r2SCAN meta-GGA run on CoLaSi [P21/c] finished: elastic modulus c46 = -25.5 GPa
r2SCAN meta-GGA run on InLa2N3 [C2/c] finished: hole band mass in a direction inclined at 18° to [100] = 1.4 m_0, m* of holes at 18° from the normal to (001) = 1.9 m_0, hole effective mass along b = 4.1 m_0
r2SCAN meta-GGA run on Zn2PtPd9 [P4/mmm] finished: heat of formation = -0.23 eV per atom
r2SCAN meta-GGA run on Sn3Mg2O8 [P63mc] (remark: signs depend on the cell's orientation) finished: Pockels coefficient r33 = 1.19 pm/V, Pockels coefficient r13 = -0.57 pm/V, Pockels coefficient r51 = -0.12 pm/V
r²SCAN+rVV10 run on RuZrF8 [C2/c] finished: theoretical density = 4.11 g/cc, signed distance to the hull of all other phases (positive above) = 55 meV per atom, cohesive energy = 4.94 eV per atom
r2SCAN meta-GGA run on Be15Ni2Hf2 [R-3m] finished: real part of the dielectric function at 633 nm = -7.1, dielectric loss factor ε″ at 633 nm wavelength = 17
PET-OMat-S (machine-learned potential) run on magnesium germanium nitride [I-42d] finished: frequency of the lowest Γ-point optical mode (negative values denote imaginary frequencies) = 245.3 cm⁻¹
r2SCAN meta-GGA run on ScCuKS3 [P21/m] finished: heat of formation = -1.41 eV per atom
r2SCAN meta-GGA run on Ni4HfSc2Ge4 [Immm] finished: Ge 4s PDOS per atom integrated over occupied states = 1.4, centre of gravity of the occupied Ge 4s states with respect to the Fermi energy = -9.41 eV, Ge 4p PDOS per atom integrated over occupied states = 3.2, centre of gravity of the occupied Ge 4p states with respect to the Fermi energy = -3.51 eV
r²SCAN+rVV10 run on AgHg2O5N [Pnma] finished: hole mass parallel to the c-axis = 1.6 m_0, hole effective mass along b = 4.9 m_0, hole effective mass along the a axis = 7.6 m_0
HSE06 hybrid DFT run on SnPdTh [F-43m] finished: computed Eg = 0.53 eV
r²SCAN+rVV10 with HSE06 band edges run on cubic silicon(110)/bixbyite gadolinium oxide (110) (remark: 4f levels left out) finished: valence band lineup (Si measured from Gd2O3) = 3.71 eV, conduction band lineup (Si measured from Gd2O3) = -0.56 eV [observed: the interface of Si with Gd2O3: valence band offset 2.2 eV (Si's edge is the higher, film, XPS), conduction band offset 3.1 eV (Gd2O3's edge is the higher, film, XPS)]
HSE06 hybrid DFT run on Ga2MgGeN4 [Cmc21] finished: computed Eg^dir = 3.34 eV, computed band gap with SOC = 3.34 eV
r2SCAN meta-GGA run on Ta4Co2C [Fd-3m] finished: heat of formation = -0.39 eV per atom
r²SCAN+rVV10 run on In5AgTe8 [C2] finished: VBM-referenced center of mass of the occupied Te 5s partial DOS = -11.08 eV, Te 5p PDOS per atom integrated over occupied states = 4.3, VBM-referenced center of mass of the occupied Te 5p partial DOS = -2.54 eV
r2SCAN meta-GGA run on Mg3CoNi2 [Fd-3m] finished: Co–Ni nearest-neighbor distance = 2.41 angstrom, Mg–Ni nearest-neighbor distance = 2.77 angstrom